DFT results

PBEsol gives ScAuF6 (space group R-3, no. 148) (remark: doubtful) a unit cell volume (hexagonal axes, 24 atoms) of 362.2 Å³ and a volume per atom of 15.09 Å³. PET-OMat-S (machine-learned potential) predicts that Mn2Co3Zn (space group P-3m1, no. 164) has a unit cell volume (Z = 2) of 135.6 Å³. PBE gives Ce2PTe (space group R-3m, no. 166) a unit cell volume (hexagonal axes, 12 atoms) of 338.0 Å³ and a volume per atom of 28.17 Å³. PBEsol gives NbNi2Ga (space group Immm, no. 71) a cell volume (8 atoms) of 103.2 Å³. HSEsol predicts that Sr3Fe2O4F2 (space group I4/mmm, no. 139) has a unit cell volume (22 atoms) of 299.9 Å³. MACE-MPA-0 (machine-learned potential) predicts that Li2Nb2O3Te3 (space group R3, no. 146) has a unit cell volume (hexagonal axes) of 579.8 Å³, a number of atoms in the cell of 30 and a volume per atom of 19.33 Å³. r²SCAN gives Li5Bi (space group R-3m, no. 166) a volume of the conventional unit cell (hexagonal axes, Z = 6) of 699.1 Å³ and a volume per atom of 19.42 Å³. r²SCAN gives K3Al(PO4)2 (space group C2/m) a unit-cell volume (Z = 2) of 357.8 Å³.